Calculated properties

We ran LAK on NiMgC2O6 (R-3) and found that its total magnetic moment is 2.0 μB per formula unit.
We ran DFT-r2SCAN on Fe4Er3Ge4 (Immm) (remark: 4f moments left out) and found that its total magnetic moment is 0.00 μB per formula unit.
When VWSe4 (P-6m2) is calculated with PBE+D3(BJ), the total magnetic moment is 0.87 μB per formula unit.
We ran DFT-r2SCAN on Ti3GeO8 (Cmmm) and found that its total magnetic moment is 0.00 μB per formula unit.
We ran r2SCAN+U on Pd3NiCaO8 (R-3m) and found that its total magnetic moment is 0.00 μB per formula unit.
We ran DFT-PBEsol on CoSr3N3 (Cmcm) and found that its total magnetic moment is 0.00 μB per formula unit.
When ZnCeKSe3 (Cmcm) is calculated with r2SCAN+rVV10, the total magnetic moment is 0.00 μB per formula unit.
When manganese aluminum boride MAB phase is calculated with PBEsol+SOC (remark: other calculations of this phase find no net moment), the total magnetic moment is 0.78 μB per formula unit.
When MnZn4Se5 (I-4) is calculated with r2SCAN+rVV10, the total magnetic moment is 0.00 μB per formula unit.
We ran r2SCAN+rVV10 on ScReNi4 (F-43m) (remark: another spin order may be lower) and found that its total magnetic moment is 3.96 μB per formula unit.
We ran DFT-r2SCAN on Rb3KCr2O5 (C2/c) and found that its total magnetic moment is 0.00 μB per formula unit.
When Lu3Sb5O12 (I-43m) is calculated with DFT-r2SCAN, the total magnetic moment is 0.00 μB per formula unit.